Computed values

La3CuN (Pnma) by r2SCAN meta-GGA → plasma frequency 2.34 eV, rms Fermi velocity 2.93 ×10⁵ m/s, resistivity times mean free path 28.2 ×10⁻¹⁶ Ω m², lowest plasma frequency 1.99 eV, highest plasma frequency 2.73 eV, resistivity times mean free path along best axis 22.7 ×10⁻¹⁶ Ω m²
La-Cu compound LaCu2 (I4_1/amd) by r2SCAN meta-GGA → plasma frequency 3.93 eV, rms Fermi velocity 4.38 ×10⁵ m/s, resistivity times mean free path 15.1 ×10⁻¹⁶ Ω m², lowest plasma frequency 3.92 eV, highest plasma frequency 3.94 eV, resistivity times mean free path along best axis 13.4 ×10⁻¹⁶ Ω m²